Calculated properties

When ordered Sc0.75In0.25N (I4/mmm, #139) is calculated with GGA-PBEsol, the volume of the unit cell (16 atoms) is 184.2 Å³.

When MoTa2N3 (P-6, #174) is calculated with rVV10, the volume of the unit cell is 69.68 Å³ and the number of atoms in the cell is 6.

When In2PBi (P3m1) is calculated with MACE-MPA-0 (machine-learned potential), the volume of the unit cell is 259.6 Å³ and the number of atoms in the cell is 8.

We ran r2SCAN meta-GGA on ordered Mg0.5Cd0.5Ni2Ga (Cmmm, #65) and found that its volume of the unit cell is 206.9 Å³ and its number of atoms in the cell is 16.

We ran DFT-LDA on SrTeSO6 (R3, #146) and found that its volume of the unit cell (hexagonal axes, Z = 3) is 545.6 Å³.

We ran r2SCAN meta-GGA on Ti7Nb3Ga3Sb3 (P-62m) and found that its volume of the unit cell (Z = 1) is 281.9 Å³.

We ran r2SCAN meta-GGA on TiGa4Sc2CdO12 (P-1, #2) and found that its volume of the unit cell (40 atoms) is 472.0 Å³.

When alpha-Ti (P63/mmc) is calculated with PET-OMAD-S (machine-learned potential), the volume of the unit cell (2 atoms) is 33.42 Å³ and the volume per atom is 16.71 Å³.